## Y8As4S3 (C2/m)
r²SCAN results
electronic density of states at the Fermi level N(EF): 0.45 per eV per atom

## intermetallic Ti6CuGa2 (P-62m)
r²SCAN results
electronic density of states at the Fermi level N(EF): 0.67 per eV per atom

## barium titanium selenide (BaTi4Se8) (R-3m)
r2SCAN+rVV10 results
electronic density of states at the Fermi level N(EF): 0.55 per eV per atom

## magnesium cobalt phosphide (Mg2Co3P) (P6_3/mmc)
r²SCAN results
electronic density of states at the Fermi level N(EF): 0.37 per eV per atom

## sodium palladium plutonium sulfide (NaPdPu2S4) (Cmcm)
r²SCAN results
electronic density of states at the Fermi level N(EF): 0.65 per eV per atom

## Y2CuGa (P21/m)
r²SCAN results
electronic density of states at the Fermi level N(EF): 0.57 per eV per atom

## intermetallic YPd2Ga (R-3m)
r²SCAN results
electronic density of states at the Fermi level N(EF): 0.49 per eV per atom

## manganese iron zinc nitride (MnFeZnN) (R3m)
r²SCAN results
electronic density of states at the Fermi level N(EF): 0.50 per eV per atom

## intermetallic Ni9Zn2Al (P4/mmm)
r²SCAN results
electronic density of states at the Fermi level N(EF): 0.64 per eV per atom

## intermetallic NbBi2 (C2/m)
r2SCAN+rVV10 results
electronic density of states at the Fermi level N(EF): 0.18 per eV per atom

## titanium phosphide (Ti3P2) (Pnma)
r²SCAN results
electronic density of states at the Fermi level N(EF): 0.51 per eV per atom

## Y4Ta2Ge3C3 (C2/c)
r²SCAN results
electronic density of states at the Fermi level N(EF): 0.32 per eV per atom

## HfZrAu2Ga2 (P-6m2)
r²SCAN results
electronic density of states at the Fermi level N(EF): 0.29 per eV per atom

## strontium magnesium platinum oxide (Sr2MgPtO6) (Fm-3m)
r²SCAN results
electronic density of states at the Fermi level N(EF): 0.32 per eV per atom

## AgSb6Te10 (R-3m)
r2SCAN+rVV10 results
electronic density of states at the Fermi level N(EF): 0.27 per eV per atom

## intermetallic NiSn (P6/mmm)
r²SCAN results
electronic density of states at the Fermi level N(EF): 0.61 per eV per atom

## intermetallic Ti5Ni4Ru (P4/mmm)
r²SCAN results
electronic density of states at the Fermi level N(EF): 1.08 per eV per atom

## intermetallic TaWIr6 (P4/mmm)
r²SCAN results
electronic density of states at the Fermi level N(EF): 0.38 per eV per atom

## yttrium rhodium arsenide (YRh3As) (I4mm)
r²SCAN results
electronic density of states at the Fermi level N(EF): 0.46 per eV per atom

## barium titanium molybdenum oxide (Ba5Ti4MoO15) (Cmmm)
r2SCAN+U results
electronic density of states at the Fermi level N(EF): 0.029 per eV per atom

## intermetallic Sr2RhAl2 (R-3m)
r²SCAN results
electronic density of states at the Fermi level N(EF): 0.39 per eV per atom

## titanium ruthenium oxide (TiRu3O8) (Immm)
r²SCAN results
electronic density of states at the Fermi level N(EF): 0.21 per eV per atom

## Eu3Zr(PO4)4 (Cm)
r²SCAN results
electronic density of states at the Fermi level N(EF): 0.58 per eV per atom

## Hf4Se (I-42d)
r²SCAN results
electronic density of states at the Fermi level N(EF): 0.28 per eV per atom